Simulation summary

[DFT-r2SCAN] Ti3C2N in Immm, no. 71: conventional cell volume (Z = 2) = 118.8 Å³
[DFT-r2SCAN] Sr2BiCmO6 in P21/c: conventional cell volume (20 atoms) = 308.6 Å³
[DFT-PBEsol] In7Sb5As2 in R3m, no. 160: conventional cell volume (hexagonal axes) = 1377 Å³, number of atoms in the cell = 42
[r2SCAN+rVV10] CsPt in P6_3/mmc, no. 194: conventional cell volume (Z = 2) = 142.4 Å³, volume per atom = 35.61 Å³
[DFT-PBE] VSi in Cmmm, no. 65: conventional cell volume = 52.00 Å³, number of atoms in the cell = 4
[DFT-PBEsol] ruthenium disulfide (RuS2) in Pnnm, no. 58: conventional cell volume = 89.84 Å³, number of atoms in the cell = 6
[DFT-r2SCAN] Sc3In2Te6 in C2/m, no. 12: conventional cell volume (Z = 2) = 693.5 Å³
[DFT (LDA)] Ag4WO4 in I4/mmm: conventional cell volume (Z = 2) = 238.4 Å³
[DFT-r2SCAN] BaGa2O3S in Imm2, no. 44: conventional cell volume (Z = 4) = 489.2 Å³
[MACE-MPA-0 (machine-learned potential)] SnGeSi2O8 in P3: conventional cell volume = 225.2 Å³, number of atoms in the cell = 12
[optB86b-vdW] PoSe2 in P-3m1, no. 164: conventional cell volume (Z = 1) = 86.43 Å³, volume per atom = 28.81 Å³
[DFT-r2SCAN] CaLa5Te8 in I-4: conventional cell volume = 915.9 Å³, number of atoms in the cell = 28